Calculated properties

Task: estimate the r2SCAN result for Sc4PdAgGa2 in R-3m.
Answer: electrons per atom (filled shells, Ga 4s) 1.3, band centre from the Fermi level (filled shells, Ga 4s) -6.49 eV, electrons per atom (filled shells, Ga 4p) 2.9 and band centre from the Fermi level (filled shells, Ga 4p) -2.16 eV